ordered WS0.25Se1.75 (P3m1); rev-vdW-DF2; unit cell volume: 243.1 Å³; number of atoms in the cell: 12
CsLaSi4 (Pmmm); PBEsol; unit cell volume: 162.8 Å³; number of formula units Z: 1